- Sr2FeAlO6 [P4/mmm]: r2SCAN+U interband contribution to ε_2 at 0.5 eV 3.9, interband contribution to ε_2 at 0.75 eV 4.2, interband contribution to ε_2 at 1 eV 6.0, interband contribution to ε_2 at 1.25 eV 3.5, interband contribution to ε_2 at 1.5 eV 2.8, interband contribution to ε_2 at 2 eV 3.1